Computed values

- Ba(VO)2(HSeO3)2(SeO3)2 (P21/c): r2SCAN+U shifted to the HSE06 gap static index of refraction (electronic only) 1.88, high-frequency dielectric constant ε∞ 3.54, refractive index at a wavelength of 589 nm 1.92, long-wavelength birefringence 0.052, optical birefringence at 589 nm 0.055, Vd 37
- La4SeS5 (Immm): r2SCAN+rVV10 shifted to the HSE06 gap static index of refraction (electronic only) 2.44, high-frequency dielectric constant ε∞ 5.97, refractive index at a wavelength of 589 nm 2.64, long-wavelength birefringence 0.016, optical birefringence at 589 nm 0.073, energy at which direct absorption first reaches 1 per micrometre 2.34 eV